First-principles data

According to r²SCAN, CsIrO3 (P6_3/mmc, hexagonal) has a magnetic moment of 0.0 Bohr magnetons per atom.

At the HSE level, a vacancy–Al defect pair (VSi–AlSi) in 3C-silicon carbide (remark: Al_Si–v_Si(-1) can rearrange into a lower defect; Al_Si–v_Si can rearrange into a lower defect; another spin is within 0.1 eV) shows a μ_spin(q = -1) of 0 Bohr magnetons.

According to r²SCAN, tetragonal barium titanate(100) surface has a γ_surf of 1.2 J m-2.

According to r²SCAN+rVV10, RbReCl6 (R-3, rhombohedral) has a dNN(Re–Cl) of 2.32 Å and a dNN(Rb–Cl) of 3.45 Å.

At the PET-OMat-S (machine-learned potential) level, As incorporated on the S sublattice (AsS) (site 2 of 4) in Ag2ZnSiS4 (Pc, monoclinic) (1 of 16 replaced) shows a substitution energy of 1.7 eV.

According to HSE06 with spin–orbit coupling, electrons in YSc5N6 (C2/m) has an absolute Seebeck coefficient S(T = 600 K) at doping level N = 1e+18 cm⁻³ of -544 μV K⁻¹, an absolute Seebeck coefficient S(T = 600 K) at doping level N = 1e+19 cm⁻³ of -347 μV K⁻¹, an absolute Seebeck coefficient S(T = 600 K) at doping level N = 1e+20 cm⁻³ of -163 μV K⁻¹ and an absolute Seebeck coefficient S(T = 600 K) at doping level N = 1e+21 cm⁻³ of -46 μV K⁻¹.

At the r²SCAN+rVV10 level, W2SeS3 (Pm, monoclinic) shows an intralayer electron effective mass of 0.61 m_0, an electron effective mass for density of states calculations of 1.3 m_0, an electron effective density of states (Nc) at 300 K of 3.8e+19 cm^-3, an energy difference between the first and second conduction bands of 0.14 eV, an effective mass of holes of 0.72 m_0 and an effective mass of holes within the layers of 0.69 m_0.

At the r²SCAN level, Mg2PdSn (P4/mmm) shows a reflectivity at 450 nm of 62 %, a reflectivity at 550 nm of 83 %, a reflectivity at 633 nm of 87 % and a reflectivity at 650 nm of 87 %.

At the HSE12 level, Ir5Ni (P4/mmm, tetragonal) (under biaxial strain of -2% in the (110) plane) shows a density of electronic states g(E) within roughly 0.2 eV on either side of the Fermi level of 0.573 states/eV per atom, an E_strained − E_unstrained of 24.09 meV/atom and a direction-averaged in-plane stress σip (positive for tension) of -14.99 GPa.

At the r²SCAN+rVV10 level, Pnma InSbS3(001) on C2/c Nb2O5(100) shows a work of separation of 0.377 J m-2, a shortest distance across the interface of 2.63 Å and an interfacial dipole of -0.356 eV.

According to r²SCAN, kesterite-type copper zinc germanium sulfide(110) surface (CuGeS2-terminated, with CuZnS2 beneath and, on the other side, CuZnS2-terminated, with CuGeS2 beneath) has an average surface energy of 0.64 J m-2 and an isotropic part of the mean tensile surface stress of 0.4 N/m.

At the r²SCAN+rVV10 with HSE06 band edges level, a Zn interstitial defect (Zn_i) in α-germanium telluride (R3m, rhombohedral) (in the growth environment that most promotes this defect) shows a defect formation energy at the valence band maximum (q = +2) of 1.88 eV.

According to GGA-PBEsol, LuAgSe2 (P2/m) has a cell volume per atom of 24 A^3/atom.

At the DFT-LDA level, 1T-germanium ditelluride shows a cell volume per atom of 26 A^3/atom.

At the r²SCAN level, antiperovskite Ni3CdN shows a principal EFG component Vzz at the Ni site of 4.47 ×10²¹ V/m², an electric field gradient asymmetry η at the nickel nucleus of 0.00, an unsigned quadrupole coupling constant (QCC) of Ni of 17.5 MHz, a frequency of the uppermost Ni NQR line of 8.76 MHz, a principal EFG component Vzz at the Cd site of 0.00 ×10²¹ V/m² and a principal EFG component Vzz at the N site of 0.00 ×10²¹ V/m².

According to r²SCAN+rVV10, C26H27NO4 (P1, triclinic) has a ΔHf of -0.1 eV per atom.

According to r²SCAN+rVV10, NiV2Se4S2 (C2/m, monoclinic) has an interband part of Im ε(ω) at a photon energy of 0.5 eV of 8.0, an interband part of Im ε(ω) at a photon energy of 0.75 eV of 13, an interband part of Im ε(ω) at a photon energy of 1 eV of 14, an interband part of Im ε(ω) at a photon energy of 1.25 eV of 12, an interband part of Im ε(ω) at a photon energy of 1.5 eV of 13 and an interband part of Im ε(ω) at a photon energy of 2 eV of 14.

At the r²SCAN level, Tl2PbZrS4 (C2/c, monoclinic) shows a G of 24 GPa and a Young's modulus of elasticity of 61 GPa.

According to r²SCAN with spin–orbit coupling, conduction-band electrons in Ti3TeO8 (P1, triclinic) has an absolute Seebeck coefficient S(T = 900 K) at doping level N = 1e+18 cm⁻³ of -824 μV K⁻¹, an absolute Seebeck coefficient S(T = 900 K) at doping level N = 1e+19 cm⁻³ of -626 μV K⁻¹, an absolute Seebeck coefficient S(T = 900 K) at doping level N = 1e+20 cm⁻³ of -427 μV K⁻¹ and an absolute Seebeck coefficient S(T = 900 K) at doping level N = 1e+21 cm⁻³ of -229 μV K⁻¹.

According to r²SCAN, FeCoB3(101) surface (Cmcm, orthorhombic) has a γ_surf of 1.8 J m-2.

At the BEEF-vdW level, Mn6CoNi (P-6m2) (1 + 1 superlattice) shows a calculated bandgap energy of 0.0 eV.

According to PET-OMAD-S (machine-learned potential), Hg4ZnSe2Te3 (Imm2, orthorhombic) (+3% shear deformation between [001] and [010]) has a lowest zone-center optical phonon frequency (negative if imaginary) of 10.87 cm^-1.

At the r²SCAN level, Rh5Ru (P4/mmm, tetragonal) shows a phonon resistivity ρph perpendicular to c at T = 300 K of 7.040 μΩ cm, a phonon-limited electrical resistivity ρc at 300 K of 10.08 μΩ cm, an electron-phonon coupling strength λ of 0.453 and an electron mean free path (EMFP) at 300 K of 5.943 nm.

According to GGA-PBEsol, Re substituting for Mo in Hf2MoFe3 (R-3m) (1 in 4) (remark: not the ground state) has a substitution energy of -0.4 eV.